According to PET-OMat-S (machine-learned potential), tetragonal W₂SrBaO₆ (P4/mmm) has a volume of the conventional unit cell (10 atoms) of 142.2 Å³ and a volume per atom of 14.22 Å³. According to r2SCAN, orthorhombic magnesium bromate (Fdd2) has a volume of the conventional unit cell of 980.6 Å³ and a number of atoms in the cell of 72. According to PET-OMat-S (machine-learned potential), hexagonal BiNiLa (P6₃/mmc) has a volume of the conventional unit cell of 150.8 Å³, a number of formula units Z of 2 and a volume per atom of 25.13 Å³. According to r2SCAN, triclinic Mg₄CsB₃N₆ (P-1) has a volume of the conventional unit cell (28 atoms) of 445.2 Å³ and a volume per atom of 15.90 Å³. At the PBE level, zinc-blende tin carbide shows a volume of the conventional unit cell of 131.0 Å³ and a number of formula units Z of 4. According to HSE06, tetragonal AlGaLi₂Se₄ (I-42m) has a volume of the conventional unit cell of 367.9 Å³ and a number of formula units Z of 2. According to r²SCAN-L, trigonal As₂GaN₃ (P3m1) has a volume of the conventional unit cell (Z = 1) of 97.01 Å³. According to PBEsol, tetragonal VNbIn₂O₈ (I-4) has a volume of the conventional unit cell (Z = 2) of 268.1 Å³ and a volume per atom of 11.17 Å³. At the PBEsol level, orthorhombic Ga₂InP₃ (Cmc2₁) shows a volume of the conventional unit cell (24 atoms) of 520.5 Å³ and a volume per atom of 21.69 Å³. According to r²SCAN+rVV10, triclinic BiNOF₆ (P-1) has a volume of the conventional unit cell of 252.5 Å³, a number of atoms in the cell of 18 and a volume per atom of 14.03 Å³. According to r²SCANh, tetragonal Sn₅InIr₄TiSc₄Li₅ (I-4) has a volume of the conventional unit cell (40 atoms) of 680.0 Å³. According to HISS, tetragonal Ru₂CO (I4₁/amd) (remark: doubtful: it relaxed to a cell whose proportions differ from the given one's by over 8%) has a volume of the conventional unit cell (Z = 4) of 162.9 Å³. At the SevenNet-l3i5 (machine-learned potential) level, rhombohedral AlGa₃In₃Sb₇ (R3m) shows a volume of the conventional unit cell (hexagonal axes, 42 atoms) of 1381 Å³ and a volume per atom of 32.87 Å³. At the PET-OMat-S (machine-learned potential) level, cubic VAlO₃ (Pm-3m) shows a volume of the conventional unit cell (5 atoms) of 48.27 Å³. According to LDA, GeGa4Te7 (P-3m1) has a volume of the conventional unit cell (Z = 1) of 308.2 Å³. According to r2SCAN, tetragonal Pd₃BaP (P4/nmm) has a volume of the conventional unit cell (10 atoms) of 197.0 Å³. At the LDA level, monoclinic InCuI₃Br (Cm) shows a volume of the conventional unit cell (Z = 2) of 366.0 Å³ and a volume per atom of 30.50 Å³. At the LDA level, tetragonal Hg₂CaP₂ (I4/mmm) shows a volume of the conventional unit cell (10 atoms) of 213.1 Å³ and a volume per atom of 21.31 Å³. At the PBEsol level, tetragonal zirconium silicate (P-42₁m) shows a volume of the conventional unit cell (12 atoms) of 122.0 Å³ and a volume per atom of 10.17 Å³. According to MACE-MPA-0 (machine-learned potential), hexagonal AlNb₃C₂ (P6₃/mmc) has a volume of the conventional unit cell of 163.9 Å³ and a number of formula units Z of 2. According to SevenNet-l3i5 (machine-learned potential), tetragonal Cd₄SeSTe₂ (I-4) has a volume of the conventional unit cell of 510.8 Å³ and a number of formula units Z of 2. At the rev-vdW-DF2 level, tetragonal YSbOS₂ (P4/nmm) shows a volume of the conventional unit cell (10 atoms) of 203.4 Å³. According to LDA, Sc2OsNi (P4/mmm) has a volume of the conventional unit cell of 61.06 Å³ and a number of formula units Z of 1. At the r²SCAN+U+rVV10 level, triclinic FeTlCl₅ (P-1) shows a volume of the conventional unit cell of 411.7 Å³, a number of atoms in the cell of 14 and a volume per atom of 29.41 Å³. At the PBEsol level, SrPbF6 (Fm-3m) shows a volume of the conventional unit cell (Z = 4) of 714.0 Å³. At the r2SCAN level, tetragonal Cu₃Pd (P4/nmm) shows a volume of the conventional unit cell (Z = 2) of 98.88 Å³. According to HSE06, hexagonal titanium monosulfide (P-6m2) has a volume of the conventional unit cell of 28.85 Å³ and a number of formula units Z of 1. According to SevenNet-l3i5 (machine-learned potential), RbKAg2Cl6 (P-1) (remark: doubtful: it relaxed to a cell whose proportions differ from the given one's by over 8%) has a volume of the conventional unit cell of 335.2 Å³ and a number of atoms in the cell of 10. At the PBEsol+D3 level, monoclinic ZnMgCl₄ (P2/m) shows a volume of the conventional unit cell of 124.7 Å³ and a number of atoms in the cell of 6. According to PBEsol, orthorhombic TiMgPBr (Pmm2) has a volume of the conventional unit cell of 100.2 Å³, a number of formula units Z of 1 and a volume per atom of 25.04 Å³. At the r²SCAN+D3(BJ) level, tetragonal In₂SbBi (P-4m2) shows a volume of the conventional unit cell of 145.4 Å³ and a number of formula units Z of 1. According to PBEsol, Ti4PdNi3Si4 (Pm) has a volume of the conventional unit cell (12 atoms) of 158.6 Å³.